Formula; Symmetry; Method; Result
Mo₂CSi; P6̄m2; DFT (PBE); unit cell volume (Z = 1) 50.29 Å³
HgZn₄Se₃STe; Pm; DFT (PBEsol); "unit-cell volume 478.5 Å³; number of formula units Z 2"